First-principles data

According to LDA, tetragonal LaCuBi$_2$ in P4/nmm, tetragonal (compare: mixture) has a calculated LDA band gap of 0.00 eV.